Computed values

MACE-MPA-0 (machine-learned potential) predicts that tetragonal PtNiAgAl3 [#99] (remark: doubtful: it relaxed to a cell whose proportions differ from the given one's by over 8%) has a cell volume of 86.12 Å³, a number of formula units Z of 1 and a volume per atom of 14.35 Å³.
r2SCAN meta-GGA predicts that monoclinic VSbS2 [#15] has a cell volume (Z = 4) of 332.2 Å³.
r2SCAN meta-GGA gives hexagonal Ti2WC3 [#194] a cell volume of 121.3 Å³, a number of atoms in the cell of 12 and a volume per atom of 10.11 Å³.
SevenNet-0 (machine-learned potential) predicts that Na3TaSe2S2 [Fmm2] has a cell volume of 981.7 Å³, a number of formula units Z of 4 and a volume per atom of 30.68 Å³.